At the DFT-HSE06 level, tetragonal Ni<sub>4</sub>O<sub>3</sub>Se [I-42m] (remark: doubtful) shows a theoretical band gap of 1.9 eV.